DFT results

r2SCAN meta-GGA gives intermetallic Ag5Al in No. 123 a volume of 16.9 Å³ per atom.

DD-r²SCANH with spin-orbit coupling gives cubic perovskite BiGaO3 an excess of the least direct gap over the band gap by DD-r2SCANH of 0.42 eV.

r2SCAN meta-GGA predicts that GeIrTe in No. 14 has an elastic constant (C44) of 84.1 GPa, an elastic constant (C55) of 76.8 GPa, an elastic constant (C66) of 104 GPa, an elastic constant (C15) of 8.3 GPa, an elastic constant (C25) of -17.4 GPa and an elastic constant (C35) of -20.5 GPa.

r2SCAN meta-GGA predicts that Ce4CNCl2 in No. 10 has a volume of 21.2 Å³ per atom.